Simulation summary

crystal, symmetry, theory, ratio of absorption cross-section to particle volume for a small sphere suspended in water at wavelengths of 400 to 700 nm [μm²/μm³], ratio of absorption cross-section to particle volume for a small sphere suspended in water at wavelengths of 700 to 1350 nm [μm²/μm³]
LaPtAgAl5, Imm2, DFT-r2SCAN, 12, 4.7
Sc3Ni8Ga, R3m, DFT-r2SCAN, 16, 3.8
Ca4MgPd3, #140, DFT-r2SCAN, 34, 5.7
ScIr2, #194, DFT-r2SCAN, 9.9, 3.1
YMg4Pd, #51, DFT-r2SCAN, 22, 4.6
Ba2PdPt3Ga4, P-4m2, DFT-r2SCAN, 26, 5.4
Ca2LaMg9, #166, DFT-r2SCAN, 22, 3.6
Sc4Sb2AsTe, #10, DFT-r2SCAN, 12, 6.5
HfNb6Sn6, #191, DFT-r2SCAN, 13, 4.5
La3AuC, P21/m, DFT-r2SCAN, 21, 7.6
Ru3CuGa4, #47, DFT-r2SCAN, 15, 5.7
MnRh5Al4, #123, DFT-r2SCAN, 17, 5.6
Ru, #166, DFT-r2SCAN, 5.1, 2.4
MgTi, #67, DFT-r2SCAN, 11, 3.6
Y3Zn2Ga, #123, DFT-r2SCAN, 14, 4.3
SrAu4Zn2, #139, DFT-r2SCAN, 19, 4.7
WMoCr2, #123, DFT-r2SCAN, 8.1, 3.3
CaMnNiP2, #119, DFT-r2SCAN, 16, 7.3
SrLaZn10, Pmmm, DFT-r2SCAN, 13, 4.9
Y2ZrPd5Al2, #127, DFT-r2SCAN, 24, 7.0
BaPtAuBi2, #11, r2SCAN+rVV10, 18, 6.8
Ti5Mn4Ag, #123, DFT-r2SCAN, 11, 5.2
Ca3HfPd4, #123, DFT-r2SCAN, 37, 4.0
Ag2Au7Ga2, #71, DFT-r2SCAN, 22, 2.4